Calculations on the cesium magnesium telluride Cs2MgTe2 (Cmc21, no. 36) with r2SCAN+rVV10 yield a hydrostatic piezoelectric coefficient dh of 0.6 pC/N, a lowest eigenvalue of the piezoelectric strain tensor d_3jk (field along polar axis 3) of -11.5 pC/N, a maximum shear piezoelectric coefficient of 23.8 pC/N and a max. thickness-shear k² of 5.8 %.